Computed values

In2Si2O7 (space group Fd-3m); DFT-HSE06; computed maximum bandgap in the neighbourhood of the Fermi energy 3.777 eV; computed energy of the lowest unoccupied state relative to the highest occupied state 3.777 eV